Computed values

Al9Rh3Ca2 (#15) | DFT (r2SCAN) | volume per atom: 16.9 Å^3/atom
4H-SnS2, V_Sn center, Δμ at the growth limit of lowest defect ΔH_f | r2SCAN+rVV10 with HSE06 band edges | formation energy in the -2 charge state with the Fermi level at the valence band maximum: 6.54 eV | formation energy in the -3 charge state with the Fermi level at the valence band maximum: 9.43 eV | formation energy in the -4 charge state with the Fermi level at the valence band maximum: 11.82 eV
AlCdSbS (#160), V_Cd center, Δμ at the growth limit of lowest defect ΔH_f | r2SCAN+rVV10 with HSE06 band edges (remark: further charges may be stable) | formation energy with the Fermi level at midgap: 1.88 eV
Ga in place of Ge or Si at the interface of Ge on Si(111), 1.95×10¹⁴ per cm² | DFT (r2SCAN) | relative energy when substituting for Si in the bulk-like region of Si (main interface site = 0): 0.49 eV | energy for Si-site substitution in the sixth atomic plane of Si with respect to the main interfacial site: 0.47 eV | dopant energy on the Si lattice site in the third Si atomic layer from the interface, relative to the primary interface site: 0.41 eV | energy at the substitutional site in the second Si atomic layer relative to the main interface site: 0.32 eV | energy with respect to the main interfacial site when replacing Si in the first atomic layer of silicon: 0.22 eV | energy with respect to the main interfacial site when replacing Ge in the first atomic layer of germanium: 0.06 eV
Mo3KSe3 (#176), positive charge carriers (holes) | HSE06 + SOC | thermoelectric power (TEP) at room temperature with doping of 1e+18 per cubic centimetre: -1 μV K⁻¹ | thermoelectric power (TEP) at room temperature with doping of 1e+19 per cubic centimetre: 4 μV K⁻¹
corundum-type V2O3, element: V | PBEsol+U+V (U and V by linear response) | largest magnetic moment on any atom calculated with PBEsol+U+V: 1.50 Bohr magnetons
Hf3O (R-3c) | DFT (r2SCAN) | ρλ product along the least favorable axis: 56.9 ×10⁻¹⁶ Ω m²
NbO2F (#46) | r2SCAN shifted to the HSE06 gap | static index of refraction (electronic only): 1.99 | ε_∞: 3.96 | real part of the complex refractive index at 589 nm: 2.06 | long-wavelength birefringence: 0.315 | birefringence (λ = 589 nm): 0.355 | V_d: 19
CrNi3Se2S2 (#35) | DFT (r2SCAN) | magnetization: 0.14 T | degree of spin polarisation at the Fermi energy: -70 %
ZnSiAsP (#9) | DFT (r2SCAN) | average net Bader charge per Zn atom: 0.63 e | average net Bader charge per Si atom: 1.76 e | average net Bader charge per As atom: -1.01 e | average net Bader charge per P atom: -1.37 e
Ru3Ge7 (Im-3m) | DFT (r2SCAN) | volume per atom: 16.4 Å^3/atom
NiGe (#129) | DFT (r2SCAN) | d_NN(Ni–Ge): 2.34 Å